Computed values

Crystal	Symmetry	Theory	Remark	n-type doping limit (E_CBM − EF) [eV]
MoAl₆Cd₄O₁₆	I4̄3m	r2SCAN with HSE06 band edges	only lower bounds	-0.07
Al₃DyCl₁₂	P3₁12	r2SCAN+rVV10 with HSE06 band edges	only lower bounds	1.17